- RhBi4 (Im-3m, #229): r²SCAN net moment 0.00 μB/formula unit
- calcite-type VBO3: PBE+U net moment 2.0 μB/formula unit
- NiIr3O6 (P2/m): r²SCAN net moment per formula unit 1.59 μB
- HoPdCu4 (Cmmm): r²SCAN (remark: 4f moments left out) net magnetic moment 0.00 μB/formula unit
- BaSmPt4 (F-43m, #216): optPBE-vdW (remark: other calculations of this phase find no net moment) magnetic moment 5.88 μB per formula unit
- Ba2Ag(PO4)2 (C2/m, #12): r²SCAN total magnetic moment 0.00 μB per formula unit
- SnGeSi2 (P-3): r²SCAN net magnetisation per formula unit 0.00 μB
- Zr3VPd12 (P4/mmm, #123): r²SCAN magnetic moment per formula unit 1.93 μB
- YTi6Rh3 (Pmma, #51): r²SCAN total magnetic moment 0.00 μB per formula unit
- CrICl (Cm, #8): r2SCAN+U+rVV10 magnetic moment per formula unit 0.00 μB
- RbSbF6 (R-3, #148): HSE total magnetic moment per formula unit 0.00 μB
- In6Mo7N14 (P6_3/m, #176): r²SCAN magnetic moment per formula unit 0.00 μB
- Ag2InAlO4 (Pbcn, #60): r²SCAN magnetic moment 0.00 μB/formula unit
- BaMn2As2 (I4/mmm, #139): HSE (remark: in its own antiferromagnetic order) net magnetic moment 0.00 μB/formula unit
- AgCdVO4 (Pnma, #62): r²SCAN total spin moment 0.00 μB per formula unit
- calcite-type InBO3: r2SCAN+rVV10 total magnetic moment per formula unit 0.00 μB
- RbSnCl3 (P21/c): r2SCAN+rVV10 total magnetic moment per formula unit 0.00 μB
- hexagonal Co3N: HSE (remark: other calculations of this phase find no net moment) total magnetic moment 3.99 μB per formula unit
- Ca2Pt7InP3 (I-4m2, #119): r²SCAN magnetic moment 0.00 μB per formula unit
- Ra4SrUO8 (C2, #5): r²SCAN net moment 0.00 μB/formula unit
- MnSe (R-3m, #166): GGA-PBE net magnetic moment 0.00 μB per formula unit
- Co4CuRhAl2 (Cmmm, #65): rMS-RPBEl (remark: another spin order may be lower) magnetic moment per formula unit 6.20 μB
- KNaCuAsSe4 (I-4, #82): r2SCAN+rVV10 total spin moment 0.00 μB/formula unit
- Pd7BiAs2 (I4/mmm, #139): r²SCAN net moment 0.00 μB/formula unit